Calculated properties

When CuRuI<sub>6</sub> [C2/m] is calculated with r2SCAN+U+rVV10, the nearest-neighbour Ru–I distance is 2.69 Å and the nearest-neighbour Cu–I distance is 2.72 Å.
We ran r2SCAN meta-GGA on Na2CaBiH [P4/mmm] and found that its nearest-neighbour Na–H distance is 2.36 Å, its nearest-neighbour Ca–H distance is 2.54 Å and its nearest-neighbour Ca–Bi distance is 3.33 Å.
When NaBaFe<sub>2</sub>F<sub>9</sub> [P2<sub>1</sub>/c] is calculated with r2SCAN+U, the nearest-neighbour Fe–F distance is 1.88 Å, the nearest-neighbour Na–F distance is 2.22 Å and the nearest-neighbour Ba–F distance is 2.71 Å.
We ran r2SCAN+rVV10 on PaI<sub>3</sub>Br [C2/m] and found that its nearest-neighbour Pa–Br distance is 2.90 Å and its nearest-neighbour Pa–I distance is 2.93 Å.
When V<sub>3</sub>AlH<sub>3</sub> [Pm-3n] is calculated with r2SCAN meta-GGA, the nearest-neighbour V–H distance is 1.76 Å and the nearest-neighbour V–Al distance is 2.79 Å.
When MnPd<sub>4</sub>Pt<sub>2</sub> [P1] is calculated with r2SCAN meta-GGA, the nearest-neighbour Pd–Pt distance is 2.71 Å, the nearest-neighbour Mn–Pt distance is 2.72 Å, the shortest Pd–Pd bond length is 2.72 Å, the shortest Pt–Pt bond length is 2.72 Å and the nearest-neighbour Mn–Pd distance is 2.73 Å.
We ran r2SCAN meta-GGA on Pb<sub>3</sub>Cd<sub>3</sub>(BO<sub>3</sub>)<sub>4</sub> [P6<sub>3</sub>/m] and found that its nearest-neighbour B–O distance is 1.36 Å, its nearest-neighbour Cd–O distance is 2.22 Å and its nearest-neighbour Pb–O distance is 2.30 Å.
We ran r2SCAN meta-GGA on Na<sub>5</sub>AuO<sub>4</sub> [C2/m] and found that its nearest-neighbour Au–O distance is 2.04 Å and its nearest-neighbour Na–O distance is 2.25 Å.
We ran r2SCAN meta-GGA on Mg<sub>2</sub>RuGe [P6<sub>3</sub>/mmc] and found that its nearest-neighbour Ru–Ge distance is 2.46 Å and its shortest Mg–Mg bond length is 2.86 Å.
We ran r2SCAN meta-GGA on FeSbTe [P2<sub>1</sub>/c] and found that its nearest-neighbour Fe–Sb distance is 2.55 Å and its nearest-neighbour Fe–Te distance is 2.57 Å.
When Rh<sub>2</sub>IrZn<sub>8</sub> [Immm] is calculated with r2SCAN meta-GGA, the shortest Zn–Zn bond length is 2.51 Å, the nearest-neighbour Rh–Zn distance is 2.57 Å and the nearest-neighbour Ir–Zn distance is 2.58 Å.
We ran r2SCAN meta-GGA on CeEr2YN4 [P2/m] and found that its nearest-neighbour Er–N distance is 2.43 Å, its nearest-neighbour Ce–N distance is 2.46 Å and its nearest-neighbour Y–N distance is 2.46 Å.